Computed values

Crystal, Space group, Method, Volume of the conventional unit cell [Å³], Number of formula units Z, Volume per atom [Å³]
monoclinic Hg3MgSe4, C2/m, PET-MAD-S 1.6 (machine-learned potential), 396.2, 2, 24.77